{"formula": "LuAu4", "sg": "I4/mmm", "xc": "vdW-DF-cx", "unit-cell volume [Å³]": 195.7, "number of atoms in the cell": 10, "volume per atom [Å³]": 19.57}
{"formula": "Fe(OH)2", "sg": "Cc", "xc": "r2SCAN+rVV10", "volume of the conventional unit cell (Z = 4) [Å³]": 156.2}
{"formula": "Eu2Cl3F", "sg": "Pn-3m", "xc": "SevenNet-l3i5 (machine-learned potential)", "conventional cell volume (Z = 2) [Å³]": 310.2, "volume per atom [Å³]": 25.85}
{"formula": "AlIn3P3Sb", "sg": "Pmm2", "xc": "GFN1-xTB (tight binding)", "unit cell volume [Å³]": 211.3, "number of formula units Z": 1, "volume per atom [Å³]": 26.41}